DFT results

Compound; Symmetry; Method; Remark; Result
murdochite-type MnNi₆O₈; Fm3̄m, #225; HSE06, on the structure from r2SCAN+U, of the electrons alone, at long wavelengths; -; "optical index n 2.237; birefringence magnitude 0.000"
BaGeS3; P21/c; r2SCAN+rVV10; -; "mean Bader effective charge QB of Ba 1.55 e; mean Bader effective charge QB of Ge 1.39 e; mean Bader effective charge QB of S -0.98 e"
FGaO; P4₁2₁2, #92; r²SCAN; signs depend on the cell's orientation; linear electrooptic coefficient r41 (ionic term) 0.13 pm/V
Ti-Sn-Bi compound TiSnBi; Fddd, #70; r²SCAN; -; "3d-projected electron count per Ti site in the occupied bands 3.0; band center ε_3d − EF of occupied Ti states -1.42 eV; 5s-projected electron count per Sn site in the occupied bands 1.6; band center ε_5s − EF of occupied Sn states -7.07 eV; 5p-projected electron count per Sn site in the occupied bands 2.7; band center ε_5p − EF of occupied Sn states -2.63 eV"